{"formula": "monoclinic NbTaFeO6", "sg": "Cm, No. 8", "xc": "DFT (PBEsol)", "volume of the conventional unit cell (18 atoms) [Å³]": 218.5}
{"formula": "PbLaN", "sg": "P4/nmm", "xc": "DFT (PBEsol)", "volume of the conventional unit cell [Å³]": 149.8, "number of formula units Z": 2, "volume per atom [Å³]": 24.97}
{"formula": "monoclinic TiHfO4", "sg": "Pc, No. 7", "xc": "DFT-LDA", "volume of the conventional unit cell (12 atoms) [Å³]": 125.0}
{"formula": "rock-salt SrSe", "sg": "Fm-3m, No. 225", "xc": "PBE+D3", "volume of the conventional unit cell [Å³]": 243.2, "number of formula units Z": 4}
{"formula": "SiP", "sg": "R3m", "xc": "DFT-LDA", "volume of the conventional unit cell (hexagonal axes) [Å³]": 233.8, "number of formula units Z": 6}
{"formula": "rhombohedral AgRb2Fr3SbP", "sg": "R3m, No. 160", "xc": "PET-MAD-S 1.6 (machine-learned potential)", "volume of the conventional unit cell (hexagonal axes, 24 atoms) [Å³]": 991.6}
{"formula": "tetragonal Ru2LuB2", "sg": "I4/mmm, No. 139", "xc": "PBEsol+U", "volume of the conventional unit cell (10 atoms) [Å³]": 135.3, "volume per atom [Å³]": 13.53}
{"formula": "BaPtNiAl5", "sg": "Imm2", "xc": "DFT (r2SCAN)", "volume of the conventional unit cell [Å³]": 306.4, "number of atoms in the cell": 16, "volume per atom [Å³]": 19.15}